| crystal | space group | theory | remark | result |
|---|---|---|---|---|
| Ca5Al2S8 | P-4, no. 81 | r2SCAN | - | magnetic moment per formula unit 0.00 μB |
| MnFeN2 | I-42d, no. 122 | r2SCAN | - | magnetic moment per formula unit 1.0 μB |
| GdYPt2Pb2 | R3m, no. 160 | LAK | another spin order may be lower | magnetic moment 8.18 μB/formula unit |
| CsNaB2Se6 | P1, no. 1 | r²SCAN+rVV10 | - | magnetic moment 0.00 μB per formula unit |
| Mo5As4 | I4/m, no. 87 | r2SCAN | - | magnetic moment 0.00 μB/formula unit |
| beryllium titanate (BeTiO3) | Pmc21, no. 26 | r2SCAN | - | magnetic moment per formula unit 0.00 μB |
| La2LuSe3 | P-3m1, no. 164 | r2SCAN | - | total spin moment per formula unit 0.00 μB |
| NiB7P9 | P3m1 | r2SCAN | the magnetic order is undecided | total magnetic moment per formula unit 0.40 μB |
| MgNiO2 | R-3m, no. 166 | PBEsol | other calculations of this phase find no net moment | magnetic moment 2.0 μB per formula unit |
| skutterudite LaRu4P12 | - | r²SCAN+rVV10 | - | total spin moment per formula unit 0.00 μB |
| InGaN2 | P-4 | r2SCAN | - | magnetic moment per formula unit 0.00 μB |
| CaWMoO7 | P1, no. 1 | r2SCAN | - | net moment per formula unit 0.00 μB |
| NdCuOSe | P4/nmm, no. 129 | r2SCAN | 4f moments left out | net magnetisation per formula unit 0.00 Bohr magnetons |
| AgMg2F5 | Cmcm | HSE06 | - | net moment 0.00 μB/formula unit |
| magnesium sulfide (MgS) | F-43m, no. 216 | r2SCAN | - | magnetic moment per formula unit 0.00 μB |
| TlCuPSe3 | P21/c | r2SCAN | - | total spin moment 0.00 μB per formula unit |